Calculated properties

We ran r²SCAN+rVV10 on rhombohedral PbAgCl3 (R3c, #161) and found that its unit cell volume (hexagonal axes) is 812.1 Å³ and its number of atoms in the cell is 30.

When cubic lithium zinc nitride (LiZnN) (F-43m, #216) is calculated with revPBE, the unit cell volume (12 atoms) is 122.4 Å³.